According to HSE06+SOC, holes in CuSi2P3 (Cc) has a Seebeck coefficient (1e+18 cm⁻³ doping, 300 K) of 547 μV/K, a Seebeck coefficient (1e+19 cm⁻³ doping, 300 K) of 350 μV/K, a Seebeck coefficient (1e+20 cm⁻³ doping, 300 K) of 164 μV/K and a Seebeck coefficient (1e+21 cm⁻³ doping, 300 K) of 27 μV/K.
According to r2SCAN meta-GGA, hexagonal Mo4 O3 Zr9 (P6_3/mmc, #194) (at 300 kelvin) has a size of cubic forces relative to harmonic forces in per cent for classical thermal motion of 12, a percent of heat-carrying phonon scattering due to four-phonon processes of 2 and a coherences' conductivity κC as a percentage of total lattice thermal conductivity of 4.
At the HSE06 hybrid DFT level, monoclinic Pd1 Si1 Te3 (C2/m, #12) shows a calculated energy band gap of 1.25 eV.
At the r2SCAN meta-GGA level, triclinic As25 Ga27 N2 (P1, #1) shows a formation enthalpy of -0.41 eV per atom.
At the r2SCAN+rVV10 level, monoclinic Ag4 Br2 Cl2 F1 (C2/m, #12) shows a resistivity × MFP, worst axis of 88.3 ×10⁻¹⁶ Ω m² and a transport spin polarization Pt of -79 %.
According to r2SCAN+rVV10, monolayer GeS on Ag(110) has an unrelaxed work of separation W_sep of 0.847 J/m^2, an equilibrium interlayer distance deq of 2.389 angstrom, a WF of the contact of 4.183 eV and a change in E_vac after adding the 2D layer of -0.089 eV.
According to r2SCAN meta-GGA, orthorhombic As1 Ni1 P1 (Pmn2_1, #31) has a shear elastic modulus of 79.2 GPa, a Young's modulus of 199 GPa, a Poisson coefficient of 0.26, a theoretical density of 6.09 g cm⁻³, a modulus of hydrostatic compression of 138 GPa and a Ranganathan–Ostoja-Starzewski anisotropy index of 1.1.
At the r2SCAN+rVV10 level, triclinic C8H12Cl4FeN6 (P-1, #2) shows a hole mass 17° off [101] of 5.5 mₑ and a valence-band hole effective mass at an angle of 14° to a of 30 mₑ.
At the r2SCAN meta-GGA level, orthorhombic Pt3Si (at 300 kelvin) shows a size of cubic forces relative to harmonic forces in per cent for classical thermal motion of 21, a percent of heat-carrying phonon scattering due to four-phonon processes of 13 and a coherences' conductivity κC as a percentage of total lattice thermal conductivity of 25.
According to r2SCAN meta-GGA, hexagonal Bi2 In1 Zr6 (P-62m, #189) has a shear elastic modulus of 45.2 GPa, a Young's modulus of 119 GPa, a Poisson coefficient of 0.31, a theoretical density of 8.40 g cm⁻³, a modulus of hydrostatic compression of 104 GPa and a Ranganathan–Ostoja-Starzewski anisotropy index of 0.21.
According to r2SCAN meta-GGA, tetragonal Ag1 La1 Sc2 (P4mm, #99) has a closest Sc–Ag contact distance of 2.88 angstrom, a nearest-neighbour Sc–Sc distance of 3.22 angstrom and a closest La–Ag contact distance of 3.37 angstrom.
According to r2SCAN meta-GGA, monoclinic C6 Nb1 Ta5 (C2/m, #12) has a bulk elastic modulus of 335 GPa.
At the r2SCAN+rVV10 shifted to the HSE06 gap level, triclinic Cu1 Np1 O8 Te2 (P-1, #2) shows a refractive index at 589 nm for light polarized at 17° to a of 2.09, a refractive index at 589 nm for light polarized at 21° to b of 2.28 and a refractive index at 589 nm at 13° to the c axis of 2.42.
At the r2SCAN meta-GGA level, orthorhombic GdAlO3 shows a mean αL (100 K) of 2.1 ppm/K, a mean αL (200 K) of 4.9 ppm/K, a mean αL (300 K) of 6.6 ppm/K, a mean αL (400 K) of 7.6 ppm/K, a mean αL (500 K) of 8.1 ppm/K and a mean αL (700 K) of 8.6 ppm/K.
At the r2SCAN+U+rVV10 level, monoclinic Cr1 I6 Li1 Rb2 (C2/m, #12) shows a max. phonon frequency of 291 cm⁻¹, a highest long-wavelength LO phonon frequency ωLO of 291 cm⁻¹, a first moment of the normalized phonon density of states of 95 cm⁻¹, a θD (from mean phonon frequency) of 182 K, a width of the widest forbidden frequency range between phonon bands of 48 cm⁻¹ and a phonon zero-point energy EZP of 17.7 meV per atom.
At the r2SCAN+rVV10 shifted to the HSE06 gap level, monoclinic C4H8N2O3 (P2_1, #4) shows a long-wavelength refractive index of 1.64, an ion-clamped dielectric constant of 2.68, a 589 nm refractive index of 1.65, a long-wavelength refractive-index anisotropy of 0.213, a 589 nm birefringence of 0.228 and an Abbe number Vd of 56.